First-principles data

## La-Hf-Ir compound LaHf2Ir2 in I4/mmm
r2SCAN results
plasma energy: 3.7 eV
root mean square Fermi speed: 0.38 ×10⁶ m/s
states of both spins at Fermi level: 0.80 per eV per atom
electron phonon coupling lambda: 0.48
transport electron phonon coupling: 0.49
phonon energy below which half of the transport coupling lies: 9.3 meV

## Nb in Cccm
r2SCAN results
plasma energy (a): 5.8 eV
plasma energy (b): 5.9 eV
plasma energy (c): 4.1 eV
observed: Nb (Im-3m): plasma energy 7.21 eV (from infrared Drude fit, optical)

## ordered YTa0.5Nb0.5Si in P-4m2
PBEsol results
plasma energy (carriers by spin, majority): 2.6 eV
states at Fermi level (carriers by spin, majority): 0.33 per eV per atom
electron phonon coupling lambda (carriers by spin, majority): 0.35
transport electron phonon coupling (carriers by spin, majority): 0.38
plasma energy (carriers by spin, minority): 2.1 eV
states at Fermi level (carriers by spin, minority): 0.32 per eV per atom